First-principles data

Formula & Space group & System & Theory & Remark & Workfunction [eV] \\
\hline
InGaBi2 (001) & No. 115 & - & r²SCAN+rVV10 & - & 4.5 \\
Fe6Co & - & (11-20) film, about 10 Å thick ({321} on the underlying cubic axes), with Al for the outermost Fe & HSE12s & doubtful & 4.4 \\
MoRu3 (10-10) & No. 194 & terminated by 2 Ru over MoRu & DFT (r2SCAN) & - & 4.7 \\
Mn2CuAl (111) & No. 225 & - & DFT (r2SCAN) & - & 4.0 \\